Computed values

| Compound | Symmetry | Functional | Result |
|---|---|---|---|
| yttrium cobalt phosphide (YCo2P2) | P4/nmm, no. 129 | r2SCAN | second-order elastic constant C11 281 GPa; second-order elastic constant C12 90.7 GPa; second-order elastic constant C13 115 GPa; second-order elastic constant C33 298 GPa; second-order elastic constant C44 106 GPa; second-order elastic constant C66 66.0 GPa |
| Ti8GeSi7 | P-1 | r2SCAN | second-order elastic constant C11 266 GPa; second-order elastic constant C12 78.5 GPa; second-order elastic constant C13 101 GPa; second-order elastic constant C22 287 GPa; second-order elastic constant C23 92.6 GPa; second-order elastic constant C33 280 GPa |